LiNbN2 (P2/c) was studied in r²SCAN+rVV10, where its unit cell volume (8 atoms) equals 83.20 Å³.
TlCuSc2O4 (P-3m1) was studied in HSEsol, where its unit cell volume (Z = 1) equals 106.3 Å³.
Pr6Fe13In (I4/mcm, No. 140) was studied in DFT (r2SCAN), where its unit cell volume (80 atoms) equals 1590 Å³ and its volume per atom equals 19.88 Å³.
Cd2Zr3O8 (C2/m, No. 12) was studied in DFT-PBEsol, where its unit cell volume equals 364.0 Å³, its number of atoms in the cell equals 26 and its volume per atom equals 14.00 Å³.